## HfO0.256S1.744 (space group P-3m1), randomly mixed alloy
HSE06 hybrid DFT results
energy of the lowest conduction band at M above the valence-band top: 2.28 eV
Ec(k ≈ (0, 0.29, 0.26)) − E_VBM: 2.59 eV

## MgW0.9Mo0.1O4 (space group P2/c), random alloy
HSE06 hybrid DFT results
Ec(k ≈ (0, 0.34, 0)) − E_VBM: 4.67 eV
Eg to the CB edge at Γ: 4.77 eV
Ec(k ≈ (0.4, 0.29, 0.11)) − E_VBM: 5.03 eV

## Cu2ZnSiSeS3 (space group Pmn2_1), randomly mixed alloy
HSE06 hybrid DFT results
Ec(k ≈ (0, 0, 0.4)) − E_VBM: 2.71 eV

## Cu2Zn0.5Mg0.5SiSe4 (space group Pmn2_1), randomly mixed alloy
HSE06 hybrid DFT results
Ec(k ≈ (0, 0, 0.4)) − E_VBM: 2.27 eV